## HfRh3 (Pm-3m)
DFT-PBE results
unit-cell volume: 61.44 Å³
number of formula units Z: 1

## tetragonal KAuC₂ (#123)
DFT-r2SCAN results
volume of the unit cell: 93.88 Å³
number of atoms in the cell: 4

## tetragonal Hf₂Au₂In (#136)
r²SCAN+rVV10 results
unit-cell volume: 392.7 Å³
number of formula units Z: 4

## trigonal Sc₂SSeH₂ (#164)
DFT-PBEsol results
unit cell volume: 77.12 Å³
number of formula units Z: 1

## trigonal KMgBiH₆ (#156)
DFT-PBEsol results
unit cell volume (Z = 1): 132.2 Å³

## trigonal LiSbSe₂ (#164)
HSEsol results
unit cell volume: 89.84 Å³
number of atoms in the cell: 4
volume per atom: 22.46 Å³

## orthorhombic ZnAsP (#33)
DFT-r2SCAN results
cell volume: 256.4 Å³
number of formula units Z: 4

## rhombohedral Mg₂TeSe (#160)
DFT-r2SCAN results
conventional cell volume (hexagonal axes): 357.4 Å³
number of formula units Z: 3

## tetragonal AgBe₂GaTe₄ (#121)
HSE06+D3 results
volume of the unit cell (16 atoms): 400.2 Å³

## Cu3Ru4O12 (Im-3)
DFT-r2SCAN results
unit cell volume: 395.6 Å³
number of formula units Z: 2

## tetragonal Mn₂Rh₅SnB₂ (#127)
DFT-r2SCAN results
volume of the unit cell (20 atoms): 265.4 Å³
volume per atom: 13.27 Å³

## triclinic Ag₂₀Ge₁₀OS₂₀ (#2)
DFT-HSE06 results
unit cell volume (51 atoms): 1147 Å³
volume per atom: 22.49 Å³

## tetragonal MgTiZn₆ (#123)
MS-B86bl results
unit cell volume: 121.4 Å³
number of formula units Z: 1

## LuNiGa2 (Cmcm)
HISS results
cell volume (16 atoms): 260.6 Å³
volume per atom: 16.29 Å³

## trigonal NaCu₄SO₃ (#156)
MACE-MPA-0 (machine-learned potential) results
unit cell volume (Z = 1): 114.4 Å³

## monoclinic C₁₆H₁₈FNO₂ (#5)
r²SCAN+rVV10 results
cell volume V: 1423 Å³
number of atoms in the cell: 152